Calculated properties

Q: What does r2SCAN+rVV10 give for NaCl-type thallium iodide?
A: The electron density-of-states effective mass is 0.77 m0, the lightest principal electron mass is 0.31 m0, the heaviest principal electron mass is 0.31 m0, the interband spacing to the next-higher band at the electron band edge is 1.36 eV, the DOS effective mass md* for holes is 0.98 m0 and the lowest hole effective mass in any crystal direction is 0.39 m0.

Q: What does r2SCAN give for NiTb2N2 [I4/mmm]?
A: The bulk modulus B is 154 GPa.

Task: estimate the r2SCAN result for MgS2 [Pa-3].
Answer: net magnetic moment μ 0.0 μ_B/atom

Q: What does r2SCAN give for PbSrS2 [I4_1/amd]?
A: The electron effective mass is 0.33 m0.